Simulation summary

Calculations on orthorhombic AlITe in Pmmn with rev-vdW-DF2 yield a net magnetic moment of 0.00 μB/atom. With r2SCAN+rVV10, we obtain for cubic Cl3KNi in Pm-3m a net magnetic moment of 0.00 μB/atom. With r²SCAN, we obtain for orthorhombic B2RuV2 in Cmmm a net magnetic moment of 0.00 μB/atom. Calculations on monoclinic BaS2Sn in P21/c with r²SCAN yield a net magnetic moment of 0.00 μB/atom. With r²SCAN, we obtain for hexagonal Au2Cd3La in P6/mmm a net magnetic moment of 0.00 μB/atom. With r²SCAN, we obtain for monoclinic HoNaO6Ti2 in Pm (remark: 4f moments left out) a net magnetic moment of 0.00 μB/atom. With PBE, we obtain for Fe5W3 in Im-3m a net magnetic moment of 1.12 μB/atom. With r²SCAN, we obtain for monoclinic Li5Mg2N6Tm3 in C2/m (remark: 4f moments left out) a net magnetic moment of 0.00 μB/atom. Calculations on Li2RhIn in F-43m with r²SCAN yield a net magnetic moment of 0.00 μB/atom. With r2SCAN+U, we obtain for triclinic Ag2F8Ti in P1 a net magnetic moment of 0.00 μB/atom. Calculations on orthorhombic CaTe6ThY2 in Pmc21 with r2SCAN+rVV10 yield a net magnetic moment of 0.00 μB/atom. With PBEsol, we obtain for Na3Li5F8 in F222 a net magnetic moment of 0.00 μB/atom. With r²SCAN, we obtain for CsAlS2 in P-43m a net magnetic moment of 0.00 μB/atom. Calculations on tetragonal NNb2Zr in P4/nmm with r²SCAN yield a net magnetic moment of 0.00 μB/atom. Calculations on rhombohedral BBeLi2 in R3m with r²SCAN yield a net magnetic moment of 0.00 μB/atom. With r²SCAN, we obtain for Cu4CrSe4 in I-42m a net magnetic moment of 0.22 μB/atom. Calculations on cubic CdGeLi2 in F-43m with r²SCAN yield a net magnetic moment of 0.00 μB/atom. With r²SCAN, we obtain for ScAsS in P4/nmm a net magnetic moment of 0.00 μB/atom. With r²SCAN, we obtain for cubic Ba2FeO6W in Fm-3m a net magnetic moment of 0.40 μB/atom. Calculations on NaNb2S4 in P2/m with r2SCAN+rVV10 yield a net magnetic moment of 0.00 μB/atom. With r²SCAN, we obtain for defect stannite Ga2S4Zn a net magnetic moment of 0.00 μB/atom. Calculations on orthorhombic PPtSc in Pnma with r2SCAN+rVV10 yield a net magnetic moment of 0.00 μB/atom. Calculations on KLaS2 in P-3m1 with r2SCAN+rVV10 yield a net magnetic moment of 0.00 μB/atom. Calculations on MgPtAl2 in Cmcm with r²SCAN yield a net magnetic moment of 0.00 μB/atom. Calculations on tetragonal AcAg2BS4 in I-42m with PBE yield a net magnetic moment of 0.00 μB/atom. Calculations on monoclinic KSb in P21/c with r2SCAN+rVV10 yield a net magnetic moment of 0.00 μB/atom. With PBE, we obtain for tetragonal ordered MgIn2.5Ga0.5 in P4mm a net magnetic moment of 0.00 μB/atom. With r2SCAN+U, we obtain for BiCoAsO6 in P312 a net magnetic moment of 0.00 μB/atom. With r2SCAN+rVV10, we obtain for monoclinic Ca2O3Pb in P21/m a net magnetic moment of 0.00 μB/atom. Calculations on Y2Th5O13 in P1 with r²SCAN yield a net magnetic moment of 0.00 μB/atom. With HSE06+D3, we obtain for YCl3 in P63/mmc a net magnetic moment of 0.00 μB/atom. With r2SCAN+rVV10, we obtain for TlZrTeSe in P3m1 a net magnetic moment of 0.00 μB/atom.